Computed values

formula; space group; case; functional; remark; result
VOF3; P21/c; electrons; r2SCAN with spin–orbit coupling; The electrons are so heavy that they may hop rather than move in bands, which the calculation assumes; "(S²σ/τ)_max at T = 300 K 3.0 ×10¹⁰ W/(m K² s); (S²σ/τ)_max at T = 600 K 2.0 ×10¹⁰ W/(m K² s); (S²σ/τ)_max at T = 900 K 1.6 ×10¹⁰ W/(m K² s)"
Rb2KInF6; P21/c; holes; r2SCAN with spin–orbit coupling; The holes are so heavy that they may hop rather than move in bands, which the calculation assumes; "(S²σ/τ)_max at T = 300 K 16 ×10¹⁰ W/(m K² s); (S²σ/τ)_max at T = 600 K 12 ×10¹⁰ W/(m K² s); (S²σ/τ)_max at T = 900 K 9.4 ×10¹⁰ W/(m K² s)"
AgScSeS; R3m, no. 160; positive charge carriers (holes); HSE06 with spin–orbit coupling; -; "maximum S²σ/τ at 300 K for abs(S) ≥ 100 μV/K 2.7 ×10¹⁰ W/(m K² s); maximum S²σ/τ at 600 K for abs(S) ≥ 100 μV/K 14 ×10¹⁰ W/(m K² s)"
K₂Ag₄S₃; C2/m, no. 12; positive charge carriers (holes); HSE06 with spin–orbit coupling; -; "(S²σ/τ)_max at T = 300 K 7.6 ×10¹⁰ W/(m K² s); (S²σ/τ)_max at T = 600 K 16 ×10¹⁰ W/(m K² s); (S²σ/τ)_max at T = 900 K 22 ×10¹⁰ W/(m K² s)"
Bi₃AlO₆; Cmc2₁, no. 36; n-type carriers; r2SCAN with spin–orbit coupling; -; "(S²σ/τ)_max at T = 300 K 9.5 ×10¹⁰ W/(m K² s); (S²σ/τ)_max at T = 600 K 15 ×10¹⁰ W/(m K² s); (S²σ/τ)_max at T = 900 K 19 ×10¹⁰ W/(m K² s)"
RuMo₂Se₄; P-1, no. 2; positive charge carriers (holes); r2SCAN with spin–orbit coupling; The undoped crystal's own electrons and holes change the coefficient by 10 μV/K or more up to 10¹⁸ per cm³ at 600 K and up to 10¹⁹ at 900 K, and the second set's often at heavier doping and lower temperature too. Those values, of which some even have their sign reversed, hang on the gap, and on giving electrons and holes the same relaxation time. r2SCAN usually makes a gap too narrow. HSE06 gives these bands a gap of 0.85 eV; "(S²σ/τ)_max at T = 300 K 5.2 ×10¹⁰ W/(m K² s); (S²σ/τ)_max at T = 600 K 14 ×10¹⁰ W/(m K² s); (S²σ/τ)_max at T = 900 K 23 ×10¹⁰ W/(m K² s)"
Ca₂BiScO₆; P2₁/c, no. 14; n-type carriers; r2SCAN with spin–orbit coupling; -; "(S²σ/τ)_max at T = 300 K 8.5 ×10¹⁰ W/(m K² s); (S²σ/τ)_max at T = 600 K 26 ×10¹⁰ W/(m K² s); (S²σ/τ)_max at T = 900 K 43 ×10¹⁰ W/(m K² s)"
D022 TaAl3; I4/mmm; holes; HSE06 with spin–orbit coupling; -; "(S²σ/τ)_max at T = 300 K 11 ×10¹⁰ W/(m K² s); (S²σ/τ)_max at T = 600 K 15 ×10¹⁰ W/(m K² s); (S²σ/τ)_max at T = 900 K 17 ×10¹⁰ W/(m K² s)"